Simulation summary

Within r2SCAN+rVV10, YAc$_2$O$_3$I$_3$ (space group P2$_1$/m, #11) (spin-paired calculation) is found to have a shear modulus of 22.1 GPa and a Young's modulus of 54 GPa.
Within DFT-HSE06, Mo$_2$PoO$_8$ (space group P3m1, #156) is found to have a calculated least direct gap of 4.53 eV.
Within DFT-PBEsol, GaBPSb (space group P3m1, #156) (-1.5% axial strain in the [0001] direction) is found to have a shear modulus (Hill average) of 65.79 GPa, a Young's modulus (Hill average) of 161.1 GPa, an elastic constant C11 of 195.8 GPa, an elastic constant C12 of 51.50 GPa and an elastic constant C13 of 32.52 GPa.
Within DFT-r2SCAN, the (111) surface of γ-Ga (space group Cmcm) is found to have a surface energy of 0.59 J/m2. Experimentally, Ga (Cmce) has a mean surface energy of 0.767 J/m² (283 to 293 K).
Within DFT (LDA), MgPdSn (space group F-43m, #216) is found to have a calculated band gap of 0.00 eV.
Within GLLB-SC, HfSiC$_2$ (space group R3m, #160) (remark: doubtful) is found to have a mean electron mass of 0.51 m_e.
KPt$_3$IrO$_8$ (space group R-3m, #166) was studied in DFT-r2SCAN, where its energy of formation equals -0.82 eV/atom.
Within PBEsol, Ru: the Ru(0001) surface with 1 Cu, 1 O and 1 H added, structure 76e4b6 is found to have an energy from the start of -2.20 eV.
Within DFT-PBEsol, half-Heusler LiAlSi is found to have a lowest optical phonon at the zone centre (negative if imaginary) of 348.7 cm⁻¹.
Within DFT-r2SCAN, Hf2Si (space group I4/mcm) is found to have a phonon-limited resistivity at 300 K along the best direction in r2SCAN of 13.82 μΩ cm, a ratio of the highest to the lowest resistivity by direction in r2SCAN of 2.47, a phonon-limited resistivity at 77 K by Ziman's formula in r2SCAN of 3.58 μΩ cm, a rise of the phonon-limited resistivity with temperature at 300 K of 0.367 % per K, a Drude lifetime of the electrons at 300 K in r2SCAN of 16.7 fs and a plasma energy in r2SCAN of 3.57 eV.
Within DFT-r2SCAN, Th2NiC2 (space group I4/mmm) is found to have an energy of formation of -0.46 eV/atom.
Within r2SCAN+rVV10, InRhSe2Cl2 (space group P2_1/m) is found to have a mean electron mass of 1.20 m_e.
Within DFT-r2SCAN, CsCuF4 (space group P-62m) is found to have a density of 4.53 g/cm³, an energy above competing phases of -32 meV/atom and a cohesive energy of 3.56 eV/atom.
Within DFT-HSE06, Na$_2$CaHfO$_4$ (space group Cm, #8) is found to have a calculated least direct gap of 5.65 eV and a calculated band gap with spin-orbit coupling of 5.61 eV.
HfNbC2 (space group P4/mmm) (1 + 1 superlattice) was studied in RPBE, where its Drude plasma energy (mean over directions) equals 5.948 eV, its Drude plasma energy (in the basal plane) equals 5.700 eV, its Drude plasma energy (along c) equals 6.416 eV, its resistivity times mean free path, ρλ (mean over directions) equals 10.28 10⁻¹⁶ Ω m², its resistivity times mean free path, ρλ (in the basal plane) equals 11.02 10⁻¹⁶ Ω m² and its resistivity times mean free path, ρλ (along c) equals 9.059 10⁻¹⁶ Ω m².
Within PET-MAD-S 1.6+D3(BJ) (machine-learned potential), a sheet of BiInSe$_3$ (space group R3m, #160) (3-layer) is found to have a cleavage energy of 0.40 J/m2.